Computed values

amorphous GeO (atomic ratio Ge:O = 33.3:66.7), W_Ge defect, arithmetic mean over sites / HSE06 (remark: this method missed its lab check; a learned potential made the glass; only 2 of 6 sites gave a value) / E_t − E_V, vertical transition 0 → -1 5.89 eV / 0 → -1 charge transition level below the conduction band bottom, atoms fixed in the relaxed structure of charge state 0 -0.62 eV
Sr2Mg3Zn4Al (P-4m2, #115) / r2SCAN / average Bader charge of Sr 1.33 e / average Bader charge of Mg 1.27 e / average Bader charge of Zn -1.62 e / average Bader charge of Al 0.01 e
Pr5Si2O8(SeO3)3F (P-1, #2), S_F defect / r²SCAN with HSE06 band edges (remark: further charges may be stable) / number of singly occupied orbitals in the +3 charge state 0.00 / number of singly occupied orbitals in the +2 charge state 1 / number of singly occupied orbitals in the +1 charge state 0.00 / number of singly occupied orbitals in the -1 charge state 0.00
NaGaP (C2/m, #12) / r2SCAN / ΔE_f -0.5 eV/atom
TiAg (P4/mmm, #123) / PET-OMAD-S (machine-learned potential) / G_H 38.81 GPa / Hill-averaged Young's modulus 105.1 GPa / elastic stiffness c11 148.2 GPa / elastic stiffness c12 103.0 GPa / elastic stiffness c13 99.60 GPa / elastic stiffness c33 179.2 GPa
SrYCuS3 (Pnma) / r2SCAN / average self-force constant of Sr 67 N/m / average self-force constant of Y 139 N/m / average self-force constant of Cu 65 N/m / average self-force constant of S 111 N/m
ErMnSn2 (Pbam, #55) / r2SCAN (remark: 4f levels left out) / N(E_F) including spin-orbit coupling 0.54 per eV per atom
RuIn3 (P4_2/mnm, #136) / HSEsol / computed E_g 0.5 eV
La6Rh2IrTe3 (C2/m, #12) / r²SCAN+rVV10 / colour parameter L* 69 / CIE 1976 a* coordinate 1 / b* (CIELAB color) -6 / chroma (C*_ab) 6
Y5Ru2Pt (I4/mcm, #140) / r2SCAN / electric field gradient V_zz at Ru -2.36 ×10²¹ V/m² / magnitude of C_Q(Ru) 26.2 MHz / maximum ruthenium nuclear quadrupole resonance (NQR) frequency 7.84 MHz
Cs2SCl4Br2 (I4/mmm) / SCAN / hole eff. mass (directional harmonic avg.) 2.070 m_e
P63/mmc Ti2GaC(0001) on Fm-3m LuS(100), fit 2 / r²SCAN+rVV10 / work of separation (WoS) 2.41 J m⁻² / shortest interatomic distance across the interface 2.57 angstrom / contact potential across the interface 2.42 eV
La2Pd4SnSb3 (P-4m2), 121Sb Mössbauer spectrum / r2SCAN / average isomer shift relative to InSb 1.30 mm/s
Na2TeO3 (P21/c) / r2SCAN / highest longitudinal-optic (LO) polar mode frequency 745 cm⁻¹
Ba2GeP2 (P21/c) / r²SCAN + spin-orbit coupling (remark: The undoped crystal's own electrons and holes change the coefficient by 10 μV/K or more up to 10¹⁸ per cm³ at 600 K and up to 10¹⁹ at 900 K, and the second set's often at heavier doping and lower temperature too. Those values, of which some even have their sign reversed, hang on the gap, and on giving electrons and holes the same relaxation time. r2SCAN usually makes a gap too narrow. HSE06 gives these bands a gap of 0.94 eV) / intrinsic Seebeck coefficient at 600 K -276 μV K⁻¹ / intrinsic Seebeck coefficient at 900 K -223 μV K⁻¹
LiSi2N3 (Cmc2_1, #36), conduction-band electrons / r²SCAN + spin-orbit coupling / S (900 K, doping 1e+18 cm⁻³) -775 μV K⁻¹ / S (900 K, doping 1e+19 cm⁻³) -577 μV K⁻¹ / S (900 K, doping 1e+20 cm⁻³) -382 μV K⁻¹ / S (900 K, doping 1e+21 cm⁻³) -201 μV K⁻¹